First-principles data

DFT (r2SCAN) run on Ca4Ta2O9 [P-3c1] finished: unit cell volume (30 atoms) = 403.2 Å³
r2SCAN+U run on β-B2O3 finished: unit cell volume (20 atoms) = 149.0 Å³, volume per atom = 7.450 Å³